{"compound": "PbGeSeO6", "space_group": "P312, trigonal", "method": "N12", "cell volume (Z = 1) [Å³]": 114.4, "volume per atom [Å³]": 12.71}
{"compound": "AlTaNi2", "space_group": "Fm-3m, cubic", "method": "DFT (r2SCAN)", "unit cell volume [Å³]": 208.6, "number of atoms in the cell": 16, "volume per atom [Å³]": 13.04}
{"compound": "Zn3LiSbSe2", "space_group": "Imm2, orthorhombic", "method": "hybrid DFT (HSE06)", "cell volume [Å³]": 317.1, "number of atoms in the cell": 14}
{"compound": "ordered Ba2Si0.25Ge0.75O4", "space_group": "Pm, monoclinic", "method": "rigid-ion Morse (force field)", "volume of the unit cell [Å³]": 483.7, "number of atoms in the cell": 28}
{"compound": "Al3InN4", "space_group": "R3m, rhombohedral", "method": "DFT-PBEsol", "unit-cell volume (hexagonal axes) [Å³]": 279.8, "number of formula units Z": 3}
{"compound": "rock-salt NaCl", "space_group": "Fm-3m", "method": "PET-OMat-S (machine-learned potential)", "unit cell volume [Å³]": 184.7, "number of atoms in the cell": 8}
{"compound": "LiSbTe2", "space_group": "R-3m, rhombohedral", "method": "DFT-PBEsol", "cell volume (hexagonal axes) [Å³]": 328.3, "number of atoms in the cell": 12}
{"compound": "PdTh", "space_group": "Pnma, orthorhombic", "method": "DFT-PBE", "unit cell volume (8 atoms) [Å³]": 197.0}